Calculated properties

- lanthanum nickel chloride LaNiCl (space group P-3m1, No. 164): r2SCAN+rVV10 volume of the unit cell (Z = 2) 148.2 Å³, volume per atom 24.70 Å³
- scandium niobium iron silicide ScNbFeSi2 (space group C2/m, No. 12): r2SCAN+rVV10 volume of the unit cell (Z = 4) 300.7 Å³, volume per atom 15.03 Å³